According to r²SCAN, Ni₁₁As₈ (P4₁2₁2, #92) has a states at the Fermi level of 0.48 per eV per atom. According to r2SCAN+rVV10, Na2Ag2UTe4 (C2/m) has a states at the Fermi level of 0.26 per eV per atom. According to r²SCAN, Mg₂CuAu₄Sn (R3̄m, #166) has a states at the Fermi level of 0.27 per eV per atom. At the r²SCAN level, Ba₂Pd₃Cu (R3̄m, #166) shows a states at the Fermi level of 0.50 per eV per atom. At the r2SCAN+U level, Ca₃LaMn₄O₁₂ (Pm, #6) shows a states at the Fermi level of 0.11 per eV per atom. According to r²SCAN, CoRh₆Pd (C2/m, #12) has a states at the Fermi level of 1.15 per eV per atom. At the r2SCAN+rVV10 level, La₂AuTe (Cmcm, #63) shows a states at the Fermi level of 0.76 per eV per atom. At the r²SCAN level, Mg14AlSb (P-6m2) shows a states at the Fermi level of 0.34 per eV per atom. According to r²SCAN, MgRhIrSn (F4̄3m, #216) has a states at the Fermi level of 0.44 per eV per atom. At the r²SCAN level, Zr₅MoZn₄ (P4/mmm, #123) shows a states at the Fermi level of 0.54 per eV per atom. At the r²SCAN level, Mg2Pd5Si3 (Cmc21) shows a states at the Fermi level of 0.30 per eV per atom. At the r²SCAN level, NiAl (Pmmn) shows a states at the Fermi level of 0.45 per eV per atom. At the r²SCAN level, V₂CuAu (P4mm, #99) shows a states at the Fermi level of 0.15 per eV per atom. At the r²SCAN level, MgCrN₂ (Pna2₁, #33) shows a states at the Fermi level of 0.11 per eV per atom. At the r²SCAN level, Cu2PdIn (F-43m) shows a states at the Fermi level of 0.32 per eV per atom. At the r²SCAN level, HfVN (P4/nmm, #129) shows a states at the Fermi level of 0.33 per eV per atom. According to r²SCAN, VCrC (P3m1, #156) has a states at the Fermi level of 0.54 per eV per atom. At the r²SCAN level, LiPt (P-6m2) shows a states at the Fermi level of 0.28 per eV per atom. At the r²SCAN level, MnFeRhSi (F4̄3m, #216) shows a states at the Fermi level of 0.37 per eV per atom. According to r²SCAN, Ni3Ge (Pmmn) has a states at the Fermi level of 0.57 per eV per atom. According to r²SCAN, HfPdCuAl (P6̄m2, #187) has a states at the Fermi level of 0.53 per eV per atom. According to r²SCAN, Ti₂Cu₃Si (P6₃/mmc, #194) has a states at the Fermi level of 0.42 per eV per atom. According to r2SCAN+rVV10, WMo₃Te₂Se₂S₄ (P3m1, #156) has a states at the Fermi level of 0.058 per eV per atom. At the r²SCAN level, Ca₅Sn₃H (I4/mcm, #140) shows a states at the Fermi level of 0.64 per eV per atom.